At the PET-OMAD-S (machine-learned potential) level, intermetallic W2Ag (Fmmm) shows a unit-cell volume of 191.7 Å³, a number of formula units Z of 4 and a volume per atom of 15.97 Å³. According to MACE-MPA-0 (machine-learned potential), MgGeO2 (Cmc2_1) (remark: doubtful: it relaxed to a cell whose proportions differ from the given one's by over 8%) has a volume of the conventional unit cell (Z = 4) of 210.0 Å³. According to r2SCAN+D3(BJ), intermetallic Sc3PdGa5 (P-62m) has a conventional cell volume of 153.4 Å³ and a number of atoms in the cell of 9. According to DFT-r2SCAN, KSb2 (C2/m) has a cell volume of 466.9 Å³ and a number of atoms in the cell of 12.